{"formula": "tetragonal MnPaU3N8 (manganese protactinium uranium nitride)", "sg": "I4mm", "xc": "r2SCAN", "density [g/cm³]": 11.58, "energy above competing phases [meV/atom]": 36, "cohesive energy [eV/atom]": 6.47}
{"formula": "β-BiFeO3", "xc": "r2SCAN+U", "density [g/cm³]": 8.64, "energy above competing phases [meV/atom]": 23, "measured": "BiFeO3 (R3c): density = 8.39 g/cm³ (polycrystal, X-ray)"}
{"formula": "triclinic Li3BP2O8", "sg": "P-1", "xc": "r2SCAN", "density [g/cm³]": 2.64, "energy above competing phases [meV/atom]": 12, "cohesive energy [eV/atom]": 5.42, "measured": "density = 2.637 g/cm³ (triclinic, X-ray density)"}
{"formula": "Sc3Hf2Co2Pd4In2Sb3", "sg": "I-4m2", "xc": "r2SCAN+rVV10", "density [g/cm³]": 8.60, "energy above competing phases [meV/atom]": 158, "cohesive energy [eV/atom]": 4.91, "states at Fermi level [per eV per atom]": 0.32}
{"formula": "amorphous Zr54Hf46 oxynitride with 42% N", "xc": "r2SCAN+rVV10", "remark": "a learned potential made the glass", "density [g/cm³]": 7.535, "Young's modulus [GPa]": 149.836, "mean coordination of the cations": 5.942, "mean bond length [Å]": 2.143, "formation energy [eV/atom]": -2.791}
{"formula": "orthorhombic Nb-Cu compound NbCu2", "sg": "Immm", "xc": "r2SCAN", "density [g/cm³]": 8.858, "mean distance to the nearest neighbour [Å]": 2.612, "lattice constant a [Å]": 2.631, "lattice constant b [Å]": 3.957, "lattice constant c [Å]": 7.922, "mean distance from the Cu site to its 12 nearest neighbours [Å]": 2.689}
{"formula": "La12H(NH)(NH2)3As10", "sg": "P1", "xc": "r2SCAN+D4", "density [g/cm³]": 5.59, "energy above competing phases [meV/atom]": 27}
{"formula": "Sr2CrF6", "sg": "P42/mnm", "xc": "r2SCAN+U", "density [g/cm³]": 3.73}
{"formula": "hexagonal Ta-Co-Os compound TaCoOs", "sg": "P63/mmc", "xc": "r2SCAN", "density [g/cm³]": 17.27, "energy above competing phases [meV/atom]": 29, "cohesive energy [eV/atom]": 7.16, "states at Fermi level [per eV per atom]": 0.44}
{"formula": "As–Te–Se glass (25 at.% As, 9.8 at.% Te and 65.2 at.% Se)", "xc": "a learned potential", "density [g/cm³]": 4.414, "number density [atoms/nm³]": 32.146, "mean coordination": 2.264}
{"formula": "tetragonal ZnAl6SiN8", "sg": "P-42m", "xc": "r2SCAN", "density [g/cm³]": 3.663, "mean distance to the nearest neighbour [Å]": 1.833, "lattice constant a [Å]": 4.385, "lattice constant c [Å]": 8.664, "mean distance from the Al site to its 4 nearest neighbours [Å]": 1.893}
{"formula": "tetragonal La2Ni3IrAs4 (lanthanum nickel iridium arsenide)", "sg": "P-4m2", "xc": "r2SCAN", "density [g/cm³]": 8.98}
{"formula": "orthorhombic Pr3Ni4Si4 (praseodymium nickel silicide)", "sg": "Immm", "xc": "revTPSS", "density [g/cm³]": 6.64, "states at Fermi level [per eV per atom]": 0.81}
{"formula": "orthorhombic Dy2Se3 (dysprosium selenide)", "sg": "Pnma", "xc": "HSE06+D3", "density [g/cm³]": 8.10, "energy above competing phases [meV/atom]": -86}
{"formula": "orthorhombic NbCuSiSb", "sg": "Cmcm", "xc": "r2SCAN+rVV10", "density [g/cm³]": 7.28, "energy above competing phases [meV/atom]": 417, "cohesive energy [eV/atom]": 4.62, "states at Fermi level [per eV per atom]": 0.45}
{"formula": "SiLaAlOx glass (Si:La:Al = 73:14:13)", "xc": "a learned potential", "density [g/cm³]": 2.874, "number density [atoms/nm³]": 67.617, "mean coordination of the cations": 4.388}
{"formula": "triclinic Fe17O18 (iron oxide)", "sg": "P-1", "xc": "HSE06", "density [g/cm³]": 5.71, "energy above competing phases [meV/atom]": 46}
{"formula": "Cd2B9N9", "sg": "P-1", "xc": "r2SCAN", "density [g/cm³]": 3.31, "energy above competing phases [meV/atom]": 26, "cohesive energy [eV/atom]": 6.26, "states at Fermi level [per eV per atom]": 0.05}
{"formula": "RbNbN2", "sg": "Pbca", "xc": "r2SCAN", "density [g/cm³]": 4.42, "energy above competing phases [meV/atom]": -230, "cohesive energy [eV/atom]": 5.19}
{"formula": "monoclinic SrAcFePaO6", "sg": "Pc", "xc": "r2SCAN+U", "density [g/cm³]": 7.78, "energy above competing phases [meV/atom]": 78}
{"formula": "Ge–Se glass (41 at.% Ge and 59 at.% Se)", "xc": "r2SCAN+rVV10", "remark": "a learned potential made the glass", "density [g/cm³]": 4.48}
{"formula": "Ca3Mg2Ni13", "sg": "R-3m", "xc": "r2SCAN", "density [g/cm³]": 6.25, "energy above competing phases [meV/atom]": 19, "cohesive energy [eV/atom]": 4.01, "states at Fermi level [per eV per atom]": 0.71}
{"formula": "hexagonal FeRu5B12 (iron ruthenium boride)", "sg": "P-62m", "xc": "PBEsol", "density [g/cm³]": 7.45, "energy above competing phases [meV/atom]": 20, "states at Fermi level [per eV per atom]": 0.32}
{"formula": "cubic Mg-Au compound MgAu3", "sg": "Pm-3m", "xc": "r2SCAN", "density [g/cm³]": 14.77, "energy above competing phases [meV/atom]": 18, "cohesive energy [eV/atom]": 3.39, "states at Fermi level [per eV per atom]": 0.29}
{"formula": "monoclinic Mo3Al4B2 (molybdenum aluminum boride)", "sg": "P2/c", "xc": "r2SCAN", "density [g/cm³]": 6.04, "energy above competing phases [meV/atom]": 63, "cohesive energy [eV/atom]": 5.23, "states at Fermi level [per eV per atom]": 0.25}
{"formula": "K3LiO2", "sg": "Ibam", "xc": "HSE06", "density [g/cm³]": 2.173, "mean distance to the nearest neighbour [Å]": 2.240, "lattice constant a [Å]": 6.000, "lattice constant b [Å]": 11.76, "lattice constant c [Å]": 6.771, "mean distance from the Li site to its 2 nearest neighbours [Å]": 1.852}
{"formula": "CaTiCl6", "sg": "R-3m", "xc": "HSE06", "density [g/cm³]": 1.634, "mean distance to the nearest neighbour [Å]": 2.395, "lattice constant a [Å]": 12.49, "lattice constant c [Å]": 6.780, "mean distance from the Cl site to its first shell of neighbours [Å]": 2.343}
{"formula": "hexagonal La-Pd-In compound La6PdIn2", "sg": "P-62m", "xc": "r2SCAN", "density [g/cm³]": 6.65}
{"formula": "hexagonal Tb-Pd-In compound TbPdIn", "sg": "P-62m", "xc": "r2SCAN", "density [g/cm³]": 9.67, "energy above competing phases [meV/atom]": -39, "states at Fermi level [per eV per atom]": 0.82}
{"formula": "hexagonal Nb-Ga compound Nb5Ga4", "sg": "P63/mcm", "xc": "LDA", "density [g/cm³]": 8.65, "energy above competing phases [meV/atom]": 10, "states at Fermi level [per eV per atom]": 0.46}
{"formula": "monoclinic RbAu(SeO4)2", "sg": "C2/m", "xc": "optB86b-vdW", "density [g/cm³]": 5.02, "energy above competing phases [meV/atom]": 13}
{"formula": "tetragonal K-Li-Sn compound KLiSn", "sg": "I4/mmm", "xc": "r2SCAN", "density [g/cm³]": 2.78, "energy above competing phases [meV/atom]": 10, "cohesive energy [eV/atom]": 2.24, "states at Fermi level [per eV per atom]": 0.22}